Simulation summary

[r²SCAN] SrMg6Ag4 (P-6m2, hexagonal): g(E_F) = 0.50 per eV per atom
[r²SCAN+rVV10] Fr2Au2S3 (C2/c, monoclinic): average Bader charge of Fr = 0.82 e, average Bader charge of Au = -0.02 e, average Bader charge of S = -0.53 e
[r²SCAN] K2Be2SnF8 (R-3m, rhombohedral): electron density-of-states effective mass = 3.1 mₑ, effective DOS N_c (T = 300 K) = 1.3e+20 per cm³, energy distance from the lowest conduction band to the next = 0.81 eV, hole mass = 4.9 mₑ, m_dh* = 14 mₑ, effective density of states in the valence band at 300 K = 1.3e+21 per cm³
[r²SCAN] Pd5AgAu6 (Cmmm, orthorhombic): bare conduction-electron plasma energy E_p = 5.85 eV, lowest principal unscreened plasma frequency = 5.11 eV, position of the lowest plasmon resonance = 22.23 eV, −ε′/ε″ (633 nm) = 0.41, solar absorptivity of the opaque material = 35 %, light transmittance τ_v of a 10 nm layer = 29 %
[r²SCAN] Fr3Pb2F7 (I4/mmm): average QTAIM atomic volume of Fr = 41.6 Å³, average QTAIM atomic volume of Pb = 20.8 Å³, average QTAIM atomic volume of F = 17.7 Å³
[HSE06] CaBiO3 (11-20) (R3, rhombohedral), O termination above O and O, from the bulk band edges: valence band maximum below the vacuum level = 5.8 eV
[r²SCAN] Ni3Rh2Pt3 (Immm, orthorhombic): average Bader charge of Ni = 0.40 e, average Bader charge of Rh = 0.03 e, average Bader charge of Pt = -0.42 e
[r²SCAN with HSE06 band edges] ZrAuIn (F-43m), Au vacancy: acceptor level (0/-1) above E_v = 0.05 eV, acceptor level (0/-1) below E_c = 0.63 eV
[r²SCAN] Ca2Au5Al2 (P4/mmm, tetragonal), -0.5% (100) biaxial strain: strain energy per atom = 0.462 meV per atom, average of the two in-plane principal stresses (tension taken as positive) = -0.676 GPa
[r²SCAN and r²SCAN+rVV10] Hg2PCl2 (C2/m, monoclinic): total (electronic + ionic) dielectric constant = 23
[r²SCAN] CsNiO2 (C2/c, monoclinic): bulk modulus B = 31 GPa
[r²SCAN] YPtGe (P-6m2): Fermi-level density of states g(E_F) in the presence of SOC = 0.48 per eV per atom
[r²SCAN shifted to the HSE06 gap] Nd3Sb5O12 (I-43m): direct absorption onset at α = 10 μm⁻¹ = 4.29 eV, direct absorption coefficient at 589 nm = 0.00 per μm, maximum theoretical PV efficiency for a 0.5-micrometer-thick absorber (direct absorption only) = 0.0 %
[r²SCAN+rVV10] orthorhombic RuB2(001)/thortveitite-type In2Si2O7(110) interface: shortest nearest-neighbour distance across the interface = 2.01 Å, interface dipole potential = -1.65 eV
[PET-OMat-S (machine-learned potential)] Rb2Fe3IrAs4 (C222): E_form = -0.3 eV atom⁻¹
[r²SCAN + SOC] BaCaZnP2 (Cmc21), holes (remark: The undoped crystal's own electrons and holes change the coefficient by 10 μV/K or more up to 10¹⁸ per cm³ at 900 K, and the second set's often at heavier doping and lower temperature too. Those values hang on the gap, and on giving electrons and holes the same relaxation time. r2SCAN usually makes a gap too narrow. HSE06 gives these bands a gap of 1.18 eV): Seebeck coefficient α for a doping density of 1e+18/cm³ at 300 K = 502 uV/K, Seebeck coefficient α for a doping density of 1e+19/cm³ at 300 K = 310 uV/K, Seebeck coefficient α for a doping density of 1e+20/cm³ at 300 K = 150 uV/K, Seebeck coefficient α for a doping density of 1e+21/cm³ at 300 K = 39 uV/K